## AgBi2Sc3Se8 in R3m
MACE-MPA-0 (machine-learned potential) results
C44: 6.17 GPa
isotropic Poisson ratio (VRH): 0.408
speed of sound (longitudinal, polycrystalline): 3.160 km/s
aggregate shear-wave velocity V_S: 1.248 km/s
Debye temperature Θ_D from the average sound velocity: 138.3 K